| Compound | Space group | Theory | Remark | Ratio of bulk modulus to shear modulus | Longitudinal wave velocity [km/s] | v_t [km/s] | Average acoustic velocity [km/s] | T_Debye [K] | Theoretical minimum κ_L [W m⁻¹ K⁻¹] |
|---|---|---|---|---|---|---|---|---|---|
| silver copper manganese oxide (AgCu3Mn4O12) | Im-3, no. 204 | r2SCAN+U | - | 2.10 | 7.34 | 3.96 | 4.42 | 625 | 1.9 |
| BaMnNiAs2 | I-4m2 | r²SCAN | metallic, and in good metals electrons carry most of the heat | 1.91 | 3.99 | 2.21 | 2.47 | 264 | 0.61 |